Simulation summary

Q: What does r2SCAN, against HSE06's band edges give for cobalt at an interstitial site (Co_i) in Sr2GeO4 (#33)?
A: The donor level below the CBM is 1.27 eV, the acceptor transition level relative to the valence band maximum is 4.44 eV and the deepest defect level measured from the nearest band edge is 2.56 eV.

Task: estimate the r2SCAN, against HSE06's band edges result for hydrogen at an interstitial site (H_i) in c-BAs.
Answer: donor level below the CBM 1.20 eV, acceptor transition level relative to the valence band maximum 1.09 eV, deepest defect level measured from the nearest band edge 0.75 eV and E_f(H_i⁺, E_F = E_VBM) 2.42 eV

Q: What does r2SCAN+rVV10, against HSE06's band edges give for hydrogen at an interstitial site (H_i) in Al2Nb3SeI13 (#1)?
A: The donor level below the CBM is 0.77 eV, the acceptor transition level relative to the valence band maximum is 0.71 eV, the deepest defect level measured from the nearest band edge is 0.59 eV and the E_f(H_i⁺, E_F = E_VBM) is 0.53 eV.

Q: What does r2SCAN, against HSE06's band edges give for copper substituting for scandium (Cu_Sc) in Sc2GeO5 (#15)?
A: The donor level below the CBM is 5.42 eV, the acceptor transition level relative to the valence band maximum is 2.30 eV and the deepest defect level measured from the nearest band edge is 2.30 eV.